Computed values

When tetragonal La2Pd3AuGa4 (P-4m2) is calculated with r2SCAN, the modulus of rigidity is 18.1 GPa, the Young's modulus (Y) is 51.4 GPa, the Poisson's coefficient ν is 0.42, the mass density is 8.94 g/cm³, the B is 106 GPa and the AU is 6.8.

We ran r2SCAN with HSE06 band edges on the V_Sr defect in orthorhombic KSrF3 (Pmmn) (remark: By its imaginary polar vibration the perfect crystal would distort at 0 K, and these numbers are for the undistorted form) and found that its acceptor ionization energy (0/-1) is 1.37 eV, its (0/-1) charge transition level below the CBM is 6.86 eV, its (-1/-2) charge transition level above the VBM is 1.64 eV and its (-1/-2) charge transition level below the CBM is 6.59 eV.

We ran r2SCAN+U+rVV10 on RbTiVBr6 (C2/c) and found that its number of 4p electrons per rubidium atom in filled states is 6.0, its DOS-weighted average of E − E_VBM over occupied Rb 4p states is -10.67 eV, its number of 3d electrons per titanium atom in filled states is 2.4, its DOS-weighted average of E − E_VBM over occupied Ti 3d states is -2.54 eV, its number of 3d electrons per vanadium atom in filled states is 3.7 and its DOS-weighted average of E − E_VBM over occupied V 3d states is -0.79 eV.

We ran BEEF-vdW on the N_C defect (next to 3 Nb and 3 V) in trigonal TaNb4VC3 (P3m1) (1 out of 12) and found that its DOS within ~0.4 eV of EF is 0.484 states/eV per atom.